DFT results

PtGeTe (#29)
functional: r2SCAN+rVV10
volume of the unit cell (12 atoms): 248.0 Å³

Hf2BBi (#194)
functional: r2SCAN+rVV10
volume of the unit cell: 152.0 Å³
number of atoms in the cell: 8

Zr5Bi (#189)
functional: r2SCAN meta-GGA
volume of the unit cell: 140.5 Å³
number of formula units Z: 1

Mo2Ir3Pt3 (#6)
functional: r2SCAN meta-GGA
volume of the unit cell: 118.9 Å³
number of formula units Z: 1
volume per atom: 14.86 Å³

Hf2Ga (I4/mcm)
functional: r2SCAN meta-GGA
volume of the unit cell: 235.0 Å³
number of atoms in the cell: 12

Hf2GeO6 (#5)
functional: DFT (PBE)
volume of the unit cell: 228.2 Å³
number of atoms in the cell: 18
volume per atom: 12.68 Å³

Y4ZnP4O (#215)
functional: SevenNet-0 (machine-learned potential)
volume of the unit cell (10 atoms): 207.1 Å³

Mn2Ti2CSi2 (I4/mmm)
functional: HSE06 hybrid DFT
remark: doubtful
volume of the unit cell: 195.8 Å³
number of atoms in the cell: 14

Ba2TiSnS6 (#148)
functional: DFT (PBEsol)
volume of the unit cell (hexagonal axes): 695.0 Å³
number of atoms in the cell: 30
volume per atom: 23.17 Å³

SrMg5Bi4 (#164)
functional: rMS-RPBEl
volume of the unit cell: 308.0 Å³
number of atoms in the cell: 10

HfZrTaNb2N5 (#44)
functional: SevenNet-l3i5 (machine-learned potential)
volume of the unit cell (20 atoms): 227.5 Å³

LaSi2NbO8 (I-4m2)
functional: TM
volume of the unit cell (24 atoms): 285.8 Å³
volume per atom: 11.91 Å³

W2Mo2SSe7 (P3m1)
functional: r2SCAN+rVV10
volume of the unit cell: 244.6 Å³
number of formula units Z: 1

Zr5Ir8Pt2Cu5 (#83)
functional: r2SCAN meta-GGA
volume of the unit cell: 302.8 Å³
number of formula units Z: 1

Zr2Rh3Si4 (Cmce)
functional: r2SCAN meta-GGA
volume of the unit cell: 539.3 Å³
number of formula units Z: 4

Mg3CdSn2O6 (P4mm)
functional: r2SCAN+rVV10
volume of the unit cell: 192.6 Å³
number of formula units Z: 1